Calculated properties

## Mg$_2$Cd$_2$SeTe$_3$ (C2, monoclinic), point defect As$_{Te}$ (site 2 of 3), substitution level 1/12
AM05 results
remark: doubtful: the moment doesn't fit the electron count, so bands are partly filled on this k-mesh
total spin magnetic moment of the cell: 0.847 Bohr magnetons
max. atomic spin moment m$_s$: 0.194 Bohr magnetons